* GdN (Fm-3m): DFT (PBEsol) total spin moment 7.00 μB/formula unit
* GaRuO$_4$ (P2/c): DFT (r2SCAN) total magnetic moment 0.00 μB/formula unit